DFT results

Within PBEsol, Na2Cu2ZrS4 in C2/m is found to have a unit cell volume of 323.7 Å³, a number of atoms in the cell of 18 and a volume per atom of 17.98 Å³.